Simulation summary

Task: estimate the r²SCAN result for cristobalite-He II (HeSiO2).
Answer: field gradient Vzz (He) 0.007 ×10²¹ V/m², field gradient's asymmetry (He) 0.00, field gradient Vzz (Si) -0.029 ×10²¹ V/m² and field gradient's asymmetry (Si) 0.00

Task: estimate the r²SCAN result for SrAu5 (F-43m, No. 216).
Answer: field gradient Vzz (Sr) 0.00 ×10²¹ V/m²

Task: estimate the r²SCAN result for Ag4Au7Ge (P-1, No. 2).
Answer: field gradient Vzz (Ge) 12.1 ×10²¹ V/m², field gradient's asymmetry (Ge) 0.29, quadrupole coupling size (Ge) 57.3 MHz and highest NQR line (Ge) 9.48 MHz

Q: What does r²SCAN give for NbNi6Zn (P4/mmm, No. 123)?
A: The field gradient Vzz (Nb) is 1.31 ×10²¹ V/m², the field gradient's asymmetry (Nb) is 0.00, the quadrupole coupling size (Nb) is 10.2 MHz, the highest NQR line (Nb) is 1.69 MHz, the field gradient Vzz (Zn) is 0.44 ×10²¹ V/m² and the field gradient's asymmetry (Zn) is 0.00.